First-principles data

ZrH2Po [R3m] | r2SCAN | distance to the next valence band 0.59 eV
ordered Zr2In0.5Ga0.5 [P4/mcc, tetragonal] | r2SCAN | electrons per atom (filled shells, Ga 4s) 1.1 | band centre from the Fermi level (filled shells, Ga 4s) -6.31 eV | electrons per atom (filled shells, Ga 4p) 2.5 | band centre from the Fermi level (filled shells, Ga 4p) -1.95 eV
Ba2Pd4ZnGe3 [P-4m2] | r2SCAN | states at the Fermi level per eV per atom of its element (Ba 5d) 0.60 | states at the Fermi level per eV per atom of its element (Pd 4d) 0.30 | states at the Fermi level per eV per atom of its element (Zn 3d) 0.009 | states at the Fermi level per eV per atom of its element (Ge 4s) 0.044 | states at the Fermi level per eV per atom of its element (Ge 4p) 0.83
a-Si0.88Al0.12O1.03N0.61 | r2SCAN+rVV10 (remark: a learned potential made the glass; this method failed its lab check; its conductivities tend to be low) | Allen-Feldman thermal conductivity at 300 K 1.09 W/(m K) | thermal diffusivity at 300 K 0.559 mm²/s